DFT results

r2SCAN predicts that LaCuF₆ (R3̄) has a 2p orbital population per F atom (occupied states) of 5.5 and a band center ε_2p − E_VBM of occupied F states of -1.68 eV. r²SCAN+rVV10 predicts that Pt₂RhTe₆ (C2/m) has a 5d orbital population per Pt atom (occupied states) of 8.9, a normalized first moment of the occupied Pt 5d projected density of states about EF of -4.12 eV, a 4d orbital population per Rh atom (occupied states) of 8.3, a normalized first moment of the occupied Rh 4d projected density of states about EF of -2.62 eV, a 5s orbital population per Te atom (occupied states) of 1.9 and a normalized first moment of the occupied Te 5s projected density of states about EF of -11.55 eV. r2SCAN gives Na₃GaB₄O₉ (P2₁/m) a 2p orbital population per O atom (occupied states) of 5.0 and a band center ε_2p − E_VBM of occupied O states of -2.73 eV. r2SCAN gives Pd6BiSb (P4/mmm) a 5s orbital population per Sb atom (occupied states) of 1.6, a normalized first moment of the occupied Sb 5s projected density of states about EF of -10.18 eV, a 5p orbital population per Sb atom (occupied states) of 3.1 and a normalized first moment of the occupied Sb 5p projected density of states about EF of -4.94 eV. r2SCAN predicts that Zr₆Ga₂B (P6̄2m) has a 4d orbital population per Zr atom (occupied states) of 3.0, a normalized first moment of the occupied Zr 4d projected density of states about EF of -1.32 eV, a 4s orbital population per Ga atom (occupied states) of 1.2, a normalized first moment of the occupied Ga 4s projected density of states about EF of -6.30 eV, a 4p orbital population per Ga atom (occupied states) of 2.5 and a normalized first moment of the occupied Ga 4p projected density of states about EF of -1.83 eV. r2SCAN gives ZrTiRh (Imma) a 4d orbital population per Zr atom (occupied states) of 3.0, a normalized first moment of the occupied Zr 4d projected density of states about EF of -1.81 eV, a 3d orbital population per Ti atom (occupied states) of 2.9, a normalized first moment of the occupied Ti 3d projected density of states about EF of -1.75 eV, a 4d orbital population per Rh atom (occupied states) of 8.2 and a normalized first moment of the occupied Rh 4d projected density of states about EF of -3.20 eV. r²SCAN+rVV10 gives BaPd₂Bi (Pmmn) a 6p orbital population per Bi atom (occupied states) of 3.9 and a normalized first moment of the occupied Bi 6p projected density of states about EF of -2.98 eV. r²SCAN+rVV10 gives Ca(NH₂SO₃)₂·4H₂O (C2/c) a 2p orbital population per O atom (occupied states) of 5.0 and a band center ε_2p − E_VBM of occupied O states of -3.53 eV. r2SCAN gives Ag₃US₄ (P2/c) a 4d orbital population per Ag atom (occupied states) of 9.8, a band center ε_4d − E_VBM of occupied Ag states of -3.76 eV, a 6d orbital population per U atom (occupied states) of 2.6, a 5f orbital population per U atom (occupied states) of 2.9, a band center ε_5f − E_VBM of occupied U states of -1.55 eV and a 3p orbital population per S atom (occupied states) of 4.6. r²SCAN+U predicts that Rb₃Mn₂Cl₂F₅ (I4/mmm) has a 4p orbital population per Rb atom (occupied states) of 6.0, a band center ε_4p − E_VBM of occupied Rb states of -8.95 eV, a 3d orbital population per Mn atom (occupied states) of 5.1, a band center ε_3d − E_VBM of occupied Mn states of -1.80 eV, a 3p orbital population per Cl atom (occupied states) of 5.7 and a band center ε_3p − E_VBM of occupied Cl states of -1.76 eV. r2SCAN gives SrRh₄In₂Ge₄ (I4̄2m) a 4d orbital population per Rh atom (occupied states) of 8.4, a normalized first moment of the occupied Rh 4d projected density of states about EF of -2.87 eV, a 5s orbital population per In atom (occupied states) of 1.3, a normalized first moment of the occupied In 5s projected density of states about EF of -5.41 eV, a 5p orbital population per In atom (occupied states) of 1.8 and a normalized first moment of the occupied In 5p projected density of states about EF of -3.58 eV. r2SCAN gives MgScZrS₄ (Imma) a 3d orbital population per Sc atom (occupied states) of 1.6, a 4d orbital population per Zr atom (occupied states) of 2.7, a 3p orbital population per S atom (occupied states) of 4.9 and a normalized first moment of the occupied S 3p projected density of states about EF of -4.45 eV.